Computed values

Compound  Space group  Case  Method  Remark  Result
CoAs₂O₆  P-31m  point defect V_As×, As-rich chemical potentials  r²SCAN+U  -  E_form 10.3 eV
B₂BrCl₅  Pm  -  r²SCAN+rVV10  -  first-neighbor distance r(B–Cl) 1.74 Å; first-neighbor distance r(B–Br) 1.90 Å
potassium tetrachlorogallate (KGaCl₄)  Pnna  -  r²SCAN+rVV10  without LO-TO splitting  top zone-centre optical mode 385 1/cm
NiRu/HfO₂  -  -  r2SCAN  a learned potential made the glass  electrode work function (WF) after interface cleavage 4.427 eV; unrelaxed W_sep 1.907 J m-2
Cs6SrI8  R-3  -  r²SCAN+rVV10  -  cesium electric field gradient (Vzz) 2.48 ×10²¹ V/m²; quadrupole asymmetry parameter for cesium 0.71; Cs quadrupolar coupling magnitude 0.206 MHz; highest pure quadrupole resonance frequency of cesium 0.042 MHz; strontium electric field gradient (Vzz) 0.37 ×10²¹ V/m²; quadrupole asymmetry parameter for strontium 0.00
Pt₄Ni₃Fe  I4/mmm  -  r2SCAN  -  Fe 3d PDOS at EF (states/eV/Fe atom) 0.45; Ni 3d PDOS at EF (states/eV/Ni atom) 1.28; Pt 5d PDOS at EF (states/eV/Pt atom) 0.48
Ta–Sr–Zr–Si–O glass (18.9 at.% Ta, 5.8 at.% Sr, 5.8 at.% Zr, 1.6 at.% Si and 67.9 at.% O)  -  -  r²SCAN+rVV10  a learned potential made the glass  high-frequency dielectric constant ε∞ 3.92; static dielectric constant (electronic + ionic) 17.7
SnGaPtCa  Cmc2₁  -  r2SCAN  -  Ca 3d PDOS at EF (states/eV/Ca atom) 0.24; Pt 5d PDOS at EF (states/eV/Pt atom) 0.15; Ga 4s PDOS at EF (states/eV/Ga atom) 0.065; Ga 4p PDOS at EF (states/eV/Ga atom) 0.23; Sn 5s PDOS at EF (states/eV/Sn atom) 0.032; Sn 5p PDOS at EF (states/eV/Sn atom) 0.25